First-principles data

compound & space group & functional & result \\
\hline
cubic rubidium potassium indium fluoride Rb2KInF6 & Fm-3m & r2SCAN & mean Bader basin volume (Rb) 28.4 Å³; mean Bader basin volume (K) 17.4 Å³; mean Bader basin volume (In) 10.9 Å³; mean Bader basin volume (F) 17.4 Å³ \\
KHgSbBr6 & P312 & r2SCAN+rVV10 & mean Bader basin volume (K) 22.1 Å³; mean Bader basin volume (Hg) 21.1 Å³; mean Bader basin volume (Sb) 20.6 Å³; mean Bader basin volume (Br) 40.4 Å³ \\
RbZn4As2P & P4/mmm & r2SCAN & mean Bader basin volume (Rb) 28.2 Å³; mean Bader basin volume (Zn) 14.4 Å³; mean Bader basin volume (As) 32.3 Å³; mean Bader basin volume (P) 23.1 Å³ \\
C$_9$H$_{11}$Cl$_3$N$_6$Pt & P2$_1$/m & r2SCAN+rVV10 & mean Bader basin volume (Pt) 13.5 Å³; mean Bader basin volume (C) 11.0 Å³; mean Bader basin volume (N) 10.9 Å³; mean Bader basin volume (H) 5.2 Å³; mean Bader basin volume (Cl) 29.3 Å³ \\
PtRhSi & F$\bar{4}$3m & r2SCAN & mean Bader basin volume (Rh) 16.4 Å³; mean Bader basin volume (Pt) 19.9 Å³; mean Bader basin volume (Si) 8.0 Å³ \\
BiAu$_6$CuBa$_2$ & C2/m & r2SCAN & mean Bader basin volume (Ba) 27.7 Å³; mean Bader basin volume (Cu) 14.9 Å³; mean Bader basin volume (Au) 26.3 Å³; mean Bader basin volume (Bi) 31.1 Å³ \\
Ir$_4$CrV$_3$ & Cmmm & r2SCAN & mean Bader basin volume (V) 8.9 Å³; mean Bader basin volume (Cr) 9.8 Å³; mean Bader basin volume (Ir) 18.2 Å³ \\
GaAu$_3$Ba$_4$ & Pmm2 & r2SCAN & mean Bader basin volume (Ba) 31.5 Å³; mean Bader basin volume (Au) 37.8 Å³; mean Bader basin volume (Ga) 34.3 Å³ \\
TiRuAl & Cmcm & r2SCAN & mean Bader basin volume (Ti) 10.6 Å³; mean Bader basin volume (Ru) 22.5 Å³; mean Bader basin volume (Al) 10.9 Å³ \\
InScCa & Pnma & r2SCAN & mean Bader basin volume (Ca) 16.4 Å³; mean Bader basin volume (Sc) 16.2 Å³; mean Bader basin volume (In) 51.6 Å³ \\
CoMg$_3$Y$_4$ & P4/mmm & r2SCAN & mean Bader basin volume (Y) 21.9 Å³; mean Bader basin volume (Mg) 29.5 Å³; mean Bader basin volume (Co) 29.6 Å³ \\
AuPd$_4$La$_2$Sb$_3$ & P$\bar{4}$m2 & r2SCAN & mean Bader basin volume (La) 23.1 Å³; mean Bader basin volume (Pd) 20.6 Å³; mean Bader basin volume (Au) 22.7 Å³; mean Bader basin volume (Sb) 24.0 Å³ \\
Al$_2$Ag$_3$La & P6/mmm & r2SCAN & mean Bader basin volume (La) 24.1 Å³; mean Bader basin volume (Ag) 24.0 Å³; mean Bader basin volume (Al) 12.7 Å³ \\
AuYSrTe$_3$ & Cmcm & r2SCAN+rVV10 & mean Bader basin volume (Sr) 20.4 Å³; mean Bader basin volume (Y) 16.2 Å³; mean Bader basin volume (Au) 25.9 Å³; mean Bader basin volume (Te) 39.5 Å³ \\
BiSrF$_5$ & C2/c & r2SCAN & mean Bader basin volume (Sr) 16.6 Å³; mean Bader basin volume (Bi) 15.7 Å³; mean Bader basin volume (F) 13.7 Å³ \\
CrW$_3$Nb$_4$ & P4/mmm & r2SCAN & mean Bader basin volume (Nb) 14.7 Å³; mean Bader basin volume (W) 19.2 Å³; mean Bader basin volume (Cr) 14.4 Å³ \\
CoTmGe$_2$ & Cmcm & r2SCAN & mean Bader basin volume (Tm) 15.6 Å³; mean Bader basin volume (Co) 14.0 Å³; mean Bader basin volume (Ge) 19.3 Å³ \\
Pt$_{12}$FeY$_3$ & P4/mmm & r2SCAN & mean Bader basin volume (Y) 12.1 Å³; mean Bader basin volume (Fe) 9.7 Å³; mean Bader basin volume (Pt) 18.3 Å³ \\
La$_6$As$_2$P$_3$Te & C2/m & r2SCAN+rVV10 & mean Bader basin volume (La) 22.9 Å³; mean Bader basin volume (As) 36.0 Å³; mean Bader basin volume (P) 33.5 Å³; mean Bader basin volume (Te) 39.9 Å³ \\
NbNiRuRh & Pmmm & r2SCAN & mean Bader basin volume (Nb) 12.0 Å³; mean Bader basin volume (Ni) 11.7 Å³; mean Bader basin volume (Ru) 15.5 Å³; mean Bader basin volume (Rh) 15.7 Å³ \\
GaAg$_2$PdSc$_4$ & R$\bar{3}$m & r2SCAN & mean Bader basin volume (Sc) 11.8 Å³; mean Bader basin volume (Pd) 27.8 Å³; mean Bader basin volume (Ag) 26.0 Å³; mean Bader basin volume (Ga) 26.1 Å³ \\
PuCe$_4$S$_{10}$ & I4/m & r2SCAN & mean Bader basin volume (Ce) 18.2 Å³; mean Bader basin volume (Pu) 18.4 Å³; mean Bader basin volume (S) 25.9 Å³ \\
Ga$_2$RuSc$_8$ & C2/m & r2SCAN & mean Bader basin volume (Sc) 14.5 Å³; mean Bader basin volume (Ru) 42.1 Å³; mean Bader basin volume (Ga) 36.7 Å³ \\
UY$_2$Na$_3$S$_6$ & C2/m & r2SCAN & mean Bader basin volume (Na) 9.4 Å³; mean Bader basin volume (Y) 14.5 Å³; mean Bader basin volume (U) 21.1 Å³; mean Bader basin volume (S) 33.3 Å³ \\
ZrNbMo2 & P4/mmm & r2SCAN & mean Bader basin volume (Zr) 14.6 Å³; mean Bader basin volume (Nb) 15.4 Å³; mean Bader basin volume (Mo) 20.2 Å³ \\
Ni$_2$PaCaP$_2$ & P$\bar{3}$m1 & r2SCAN & mean Bader basin volume (Ca) 13.3 Å³; mean Bader basin volume (Pa) 19.0 Å³; mean Bader basin volume (Ni) 14.4 Å³; mean Bader basin volume (P) 21.2 Å³ \\
La$_5$Si$_3$N$_9$ & Cmce & r2SCAN & mean Bader basin volume (La) 18.9 Å³; mean Bader basin volume (Si) 3.2 Å³; mean Bader basin volume (N) 15.6 Å³ \\
Rb$_5$AsS$_4$Cl$_2$ & Amm2 & r2SCAN+rVV10 & mean Bader basin volume (Rb) 28.7 Å³; mean Bader basin volume (As) 14.5 Å³; mean Bader basin volume (S) 36.9 Å³; mean Bader basin volume (Cl) 37.6 Å³ \\
U2SbO2 & I4/mmm & r2SCAN & mean Bader basin volume (U) 19.8 Å³; mean Bader basin volume (Sb) 34.7 Å³; mean Bader basin volume (O) 11.7 Å³ \\
ZrAg9 & C2/m & r2SCAN & mean Bader basin volume (Zr) 14.6 Å³; mean Bader basin volume (Ag) 18.0 Å³ \\
LaSb$_5$O$_{12}$ & R$\bar{3}$m & r2SCAN & mean Bader basin volume (La) 17.3 Å³; mean Bader basin volume (Sb) 14.2 Å³; mean Bader basin volume (O) 13.9 Å³ \\
SnNi$_4$Lu & F$\bar{4}$3m & r2SCAN & mean Bader basin volume (Lu) 13.0 Å³; mean Bader basin volume (Ni) 12.9 Å³; mean Bader basin volume (Sn) 18.6 Å³ \\